First-principles data

Compound & Symmetry & Theory & Calculated band gap E$_g$ [eV] \\
\hline
KYbSe$_2$ & R$\bar{3}$m, #166 & r2SCAN+rVV10 & 0.00 \\